First-principles data

Compound, Symmetry, Method, Remark, Mixing energy relative to AgSe2O5 and CuSe2O5 in the C2/c structure [meV/atom]
CuAgSe4O10, P-1, HISS, doubtful: it includes the strain energy of another functional's geometry, -28.76